{"compound": "La2SnTe", "space_group": "R-3m", "method": "r2SCAN+rVV10", "imaginary part of the interband dielectric function at 0.5 eV": 19, "imaginary part of the interband dielectric function at 0.75 eV": 17, "imaginary part of the interband dielectric function at 1 eV": 15, "imaginary part of the interband dielectric function at 1.25 eV": 13, "imaginary part of the interband dielectric function at 1.5 eV": 12, "imaginary part of the interband dielectric function at 2 eV": 11}
{"compound": "orthorhombic Cu2GeSe3", "space_group": "Imm2", "method": "DFT-r2SCAN", "imaginary part of the interband dielectric function at 0.5 eV": 9.8, "imaginary part of the interband dielectric function at 0.75 eV": 9.9, "imaginary part of the interband dielectric function at 1 eV": 8.9, "imaginary part of the interband dielectric function at 1.25 eV": 8.2, "imaginary part of the interband dielectric function at 1.5 eV": 8.2, "imaginary part of the interband dielectric function at 2 eV": 5.0}
{"compound": "Zr4NiSi4", "space_group": "C2/m", "method": "DFT-r2SCAN", "imaginary part of the interband dielectric function at 0.5 eV": 40, "imaginary part of the interband dielectric function at 0.75 eV": 36, "imaginary part of the interband dielectric function at 1 eV": 30, "imaginary part of the interband dielectric function at 1.25 eV": 27, "imaginary part of the interband dielectric function at 1.5 eV": 25, "imaginary part of the interband dielectric function at 2 eV": 19}
{"compound": "SrCa2Si6", "space_group": "C2/m", "method": "DFT-r2SCAN", "imaginary part of the interband dielectric function at 3 eV": 14, "imaginary part of the interband dielectric function at 5 eV": 8.8}
{"compound": "Cs4TlPb3F12", "space_group": "Im-3m", "method": "DFT-r2SCAN", "imaginary part of the interband dielectric function at 0.5 eV": 0.00, "imaginary part of the interband dielectric function at 0.75 eV": 0.00, "imaginary part of the interband dielectric function at 1 eV": 0.16, "imaginary part of the interband dielectric function at 1.25 eV": 2.6, "imaginary part of the interband dielectric function at 1.5 eV": 0.96, "imaginary part of the interband dielectric function at 2 eV": 0.11}
{"compound": "LaRu3Ga2", "space_group": "P6/mmm", "method": "DFT-r2SCAN", "imaginary part of the interband dielectric function at 3 eV": 12, "imaginary part of the interband dielectric function at 5 eV": 8.5}
{"compound": "HfFeCo2B", "space_group": "P4/mmm", "method": "DFT-r2SCAN", "imaginary part of the interband dielectric function at 3 eV": 19, "imaginary part of the interband dielectric function at 5 eV": 11}
{"compound": "NaCuTiSeS2", "space_group": "Cmcm", "method": "DFT-r2SCAN", "imaginary part of the interband dielectric function at 0.5 eV": 5.1, "imaginary part of the interband dielectric function at 0.75 eV": 5.6, "imaginary part of the interband dielectric function at 1 eV": 6.1, "imaginary part of the interband dielectric function at 1.25 eV": 9.9, "imaginary part of the interband dielectric function at 1.5 eV": 12, "imaginary part of the interband dielectric function at 2 eV": 13}
{"compound": "La2RhZn3Ge4", "space_group": "P-4m2", "method": "DFT-r2SCAN", "imaginary part of the interband dielectric function at 3 eV": 11, "imaginary part of the interband dielectric function at 5 eV": 9.3}
{"compound": "Ba2La4Sb3N2", "space_group": "I4/mmm", "method": "r2SCAN+rVV10", "imaginary part of the interband dielectric function at 3 eV": 11, "imaginary part of the interband dielectric function at 5 eV": 8.6}
{"compound": "MgFe2", "space_group": "P63/mmc", "method": "DFT-r2SCAN", "imaginary part of the interband dielectric function at 0.5 eV": 88, "imaginary part of the interband dielectric function at 0.75 eV": 37, "imaginary part of the interband dielectric function at 1 eV": 27, "imaginary part of the interband dielectric function at 1.25 eV": 21, "imaginary part of the interband dielectric function at 1.5 eV": 21, "imaginary part of the interband dielectric function at 2 eV": 16}
{"compound": "ScZr2TiN4", "space_group": "P2/m", "method": "DFT-r2SCAN", "imaginary part of the interband dielectric function at 0.5 eV": 50, "imaginary part of the interband dielectric function at 0.75 eV": 16, "imaginary part of the interband dielectric function at 1 eV": 6.9, "imaginary part of the interband dielectric function at 1.25 eV": 3.8, "imaginary part of the interband dielectric function at 1.5 eV": 2.6, "imaginary part of the interband dielectric function at 2 eV": 1.6}